## rock-salt RbI in No. 225
r²SCAN+rVV10 results
elastic modulus c11: 33.2 GPa
elastic modulus c12: 2.4 GPa
elastic modulus c44: 2.7 GPa
experiment: C11 = 25.85 GPa (rock salt, single crystal), C12 = 3.82 GPa (cubic, single crystal, 300 K), C44 = 2.79 GPa (cubic, single crystal, 260 K)

## ordered Zr₂As₀.₅P₀.₅ in No. 74
DFT-PBEsol results
near-Fermi-level density of states (DOS, window half-width ≈ 0.4 eV): 0.589 states/eV per atom
Voigt–Reuss–Hill shear modulus: 60.74 GPa
modulus of elasticity (Hill average): 159.2 GPa
highest phonon frequency at q = 0 for the cell used in the calculation: 319.0 cm-1
mixing energy relative to Zr₂As and Zr₂P in the P4/nmm structure: 6.784 meV per atom
Poisson's ratio from the Hill-averaged bulk and shear moduli: 0.311

## CaLa4Ag5 in P4/mmm
DFT-r2SCAN results
ρλ along the worst axis: 20.5 ×10⁻¹⁶ Ω m²

## amorphous germanium-selenium (49 at.% Ge and 51 at.% Se)
r²SCAN with HSE06's shift results
remark: a learned potential made the glass; this method failed a lab check: Tauc gap, between like materials
theoretical E_g (Tauc): 0.900 eV